First-principles data

r2SCAN+rVV10 gives I4_1/amd Mo2N(001)/F-43m BeS(100) a smallest cross-interface atomic separation of 1.61 Å and a potential step due to the interface dipole of -0.515 eV. r2SCAN predicts that YScOSe2 [P4/nmm] (at 600 K) has a phonon thermal conductivity of 3.1 W/(m·K), a monoisotopic lattice thermal conductivity of 3.1 W/(m·K), a lattice thermal conductivity including grain-boundary scattering (100 nm grains) of 2.7 W/(m·K), a phononic thermal diffusivity of 1.6 mm²/s, a C_V of 1.94 MJ/(m³ K) and a heat-capacity-weighted anharmonic phonon linewidth as a percentage of frequency of 3.8. r2SCAN predicts that a (11-24)-oriented surface of ThNi2Al [P6_3/mmc] (no spin) has an electron work function of 3.67 eV. r2SCAN predicts that Cu9SbAs2S12 [I-42m] (at 300 K) has a κ_L along a in a single 100 nm grain of 2.9 W/(m·K), an intragrain lattice thermal conductivity along b for a grain size of 100 nm of 2.9 W/(m·K) and an intragranular κ_lat along the c axis (grain size 100 nm) of 2.1 W/(m·K). r2SCAN+rVV10 gives Ba2GaSbS5 [Pnma] (at 300 K) a third- to second-order force ratio F_3/F_2 in percent at classical thermal displacements of 20, a percent of heat-carrying phonon scattering due to four-phonon processes of 5 and a coherence contribution to lattice thermal conductivity in percent of 10. r2SCAN with spin–orbit coupling predicts that CB electrons in Al(OH)2Cl·2H2O [C2/c] has a Seebeck coefficient S at room temperature and doping concentration 1e+18 cm⁻³ of -401 μV K⁻¹, a Seebeck coefficient S at room temperature and doping concentration 1e+19 cm⁻³ of -210 μV K⁻¹ and a Seebeck coefficient S at room temperature and doping concentration 1e+20 cm⁻³ of -67 μV K⁻¹. r2SCAN gives AgGa3Al12 [P4/mmm] a CIELAB lightness L* of 97, an a* of 0.00, a CIELAB b* (+ yellow, − blue) of 0.00 and a colour coordinate C* (CIELAB) of 0.00. r2SCAN predicts that CoAl on BeTe(001) has an interfacial energy σ of 1.12 J/m2. r2SCAN gives TiPdAuIn [F-43m] a Ti 3d PDOS per atom integrated over occupied states of 2.8, a Ti 3d-band center vs. E_F (occupied states) of -1.93 eV, a Pd 4d PDOS per atom integrated over occupied states of 9.3, a Pd 4d-band center vs. E_F (occupied states) of -3.30 eV, an Au 5d PDOS per atom integrated over occupied states of 9.6 and an Au 5d-band center vs. E_F (occupied states) of -5.41 eV. r2SCAN with HSE06 band edges gives Mg replacing Al in ZnAlPSe [R3m] (in the growth that favours it most) (remark: further charges may be stable) an E_f(q = 0, E_F = E_VBM) of 1.82 eV and an E_f(q = -1, E_F = E_VBM) of 2.14 eV. r2SCAN+rVV10 with HSE06 band edges predicts that Fm-3m Rb2PtCl6(100) on a P2/c ScNbO4(010) substrate has a hole barrier from Rb2PtCl6 into ScNbO4 of 0.606 eV and an electron barrier from ScNbO4 into Rb2PtCl6 of -1.51 eV. r2SCAN+rVV10 gives ordered Ga0.5Al0.5Cl2 [Pnna] an abs(C_Q) for Al of 2.07 MHz and a highest nuclear quadrupole resonance frequency of aluminum of 0.608 MHz.